Calculated properties

amorphous Sn19.3Si7.9In7.3O65.5 | r2SCAN+rVV10 (remark: a learned potential made the glass) | average BEC of In: 3.36 e | average BEC of O: -1.97 e | average BEC of Si: 3.40 e | average BEC of Sn: 4.02 e
aluminum(III) oxide (P-31c, #163) | r2SCAN shifted to the HSE06 gap | long-wavelength index of refraction: 1.69 | ε_∞: 2.84 | refractive index n (λ = 589 nm): 1.70 | Δn (long-wavelength limit): 0.018 | double refraction for 589 nm light: 0.018 | V_d: 91 [experiment: Al2O3 (corundum, R-3c): size of the birefringence = 0.008 (single crystal, visible); Al2O3 (phase not stated): refractive index = 1.76 (at 500 nm, bulk), electronic permittivity = 3.1]
Ni2GaP (P21/c) | DFT-HSE06 | calculated VBM–CBM gap: 0.00 eV
Au4 Cu5 Ga1 (P-1, #2) | DFT-r2SCAN | C45: 5.3 GPa | C46: 5.4 GPa | C56: 11.2 GPa
amorphous Al17.1Hf14.5Sc5.6O62.9 | DFT-r2SCAN (remark: a learned potential made the glass) | static k value: 13.597
Hg3Cd3S5Se (P3m1) | DFT-PBEsol | min. optical phonon freq. at Γ (imag. as negative): 18.42 1/cm | average lattice thermal conductivity at 300 K: 1.385 W/m·K | κ_L (⊥ c, 300 K): 1.734 W/m·K | average κ_L at 300 K (isotopically pure): 1.415 W/m·K
Fe1 Rh5 (Cmmm, #65) | r2SCAN with spin–orbit coupling | magnetocrystalline anisotropy energy per unit volume: 0.72 MJ/m³ | magnetocrystalline anisotropy energy: 0.37 meV per magnetic atom
In1 Mg5 (Amm2, #38) | DFT-r2SCAN | lattice parameter a: 5.225 angstrom | lattice constant b: 3.161 angstrom | c-axis length: 16.42 angstrom | crystallographic density D_x: 2.893 g/cm³ | mean nearest-neighbour (NN) spacing: 3.150 angstrom
Ag1 In1 Mg2 Te4 (I-42m, #121) | r2SCAN and r2SCAN+rVV10 (remark: signs depend on the cell's orientation) | purely electronic Pockels coefficient r63: -3.35 pm/V | purely electronic Pockels coefficient r41: -3.45 pm/V
Fe2 Ra1 Se4 (I4/m, #87) | r2SCAN+rVV10 | electric field gradient V_zz at Ra: 11.9 ×10²¹ V/m² | Ra quadrupolar asymmetry parameter η_Q: 0.00 | electric field gradient V_zz at Fe: -2.04 ×10²¹ V/m² | Fe quadrupolar asymmetry parameter η_Q: 0.00 | electric field gradient V_zz at Se: -10.6 ×10²¹ V/m² | Se quadrupolar asymmetry parameter η_Q: 0.30
Al2 Ba1 Ir1 (Cmcm, #63) | DFT-r2SCAN | magnitude of C_Q(Al): 14.3 MHz | highest nuclear quadrupole resonance frequency of aluminum: 4.30 MHz
Ga1 Mo1 O2 (P2/c, #13) | r2SCAN+U | volume: 13.4 Å³ per atom
Rb3AlO3 (C2/m) | DFT-HSE06 | calculated VBM–CBM gap: 4.29 eV
Fe1 Ni1 Pt1 (I4mm, #107) | MACE-MPA-0 (machine-learned potential) | min. optical phonon freq. at Γ (imag. as negative): 114.8 1/cm
F3 In1 Tl1 (I4/mmm, #139) | r2SCAN with spin–orbit coupling | r2SCAN+SOC band gap: 3.01 eV
Tl3Ni2F7 (Cmmm) | r2SCAN+U+rVV10 (on a learned potential's structures, which DFT didn't relax again where its forces were small, with any size correction from that potential's own relaxations) | V_F hopping barrier E_mig for the easiest percolating pathway: 0.76 eV
NiSi2(110) on top of Ca2Ga2O5(010) | r2SCAN+rVV10 (remark: this method failed a lab check: work of separation) | interface separation energy: 1.33 J m-2
Cu2 In1 Sn4 (R-3m, #166) | DFT-r2SCAN | min. optical phonon freq. at Γ (imag. as negative): 53.04 1/cm
Ag5 In1 Sn2 (I4/mmm, #139) | DFT-r2SCAN | density of states at the Fermi level with spin-orbit coupling: 0.31 per eV per atom
Cl6 Fr2 K1 Yb1 (Fm-3m, #225) | r2SCAN+rVV10 | ytterbium site moment: 0.90 μB
amorphous Ge19.7Ti13.7O66.7 | r2SCAN with HSE06's shift (remark: a learned potential made the glass) | calculated E_g (Tauc): 4.549 eV | n(633 nm): 1.917
Mn4Co2GeSi (P-4m2) | DFT-r2SCAN | formation energy: -0.22 eV per atom
Rh1 Ti2 (I4/mmm, #139), under 2.5 GPa pressure | r2SCAN+SOC | density of states N(E) averaged over approximately E_F ± 0.2 eV: 0.410 states/eV per atom | mean Fermi velocity ⟨v_F⟩: 4.554 10⁵ m/s
BiRuSbO6 (P-31c), (0001) surface, ending in half a plane of Bi over 3 O | DFT-r2SCAN | calculated surface gap: 0.25 eV
Lu2 Si2 Zn1 (Immm, #71) | DFT-HSE06 | K_0: 92 GPa
ScNi2Zn (P4/mmm) | DFT-HSE06 | min. optical phonon freq. at Γ (imag. as negative): 148.2 1/cm
hexagonal pentatitanium trisilicide | DFT-r2SCAN | thermal expansion coefficient along the a axis at 300 K: 4.8 ppm/°C | linear thermal expansion coefficient α_b at 300 K: 4.8 ppm/°C | linear thermal expansion coefficient along the c axis at 300 K: 13.7 ppm/°C [experiment: linear thermal expansion coefficient = 7 10⁻⁶/K (hexagonal, in the basal plane, 298 to 1273 K), linear thermal expansion coefficient = 15.6 10⁻⁶/K (hexagonal, along c, 298 to 1273 K)]
Fe1 Y2 Zn1 (P4/mmm, #123) | DFT-r2SCAN | average interband contribution to Im(ε) in the 800–2500 nm range: 29
Fe2 La4 Mg3 (P2/m, #10) | DFT-r2SCAN | DOS at the Fermi level: 0.82 per eV per atom
Ca1 O6 Si2 V1(110) (C2/c, #15) | r2SCAN+U | surface energy σ: 1.19 J m-2
Ce1 Cl6 Cs1 In2 (R3, #146) | r2SCAN+U shifted to the HSE06 gap | long-wavelength index of refraction: 1.70 | ε_∞: 2.89 | refractive index n (λ = 589 nm): 1.73 | Δn (long-wavelength limit): 0.009 | double refraction for 589 nm light: 0.010 | V_d: 34
SrMg3Ga2 (P6/mmm) | DFT-r2SCAN | net magnetization: 0.00 μB per atom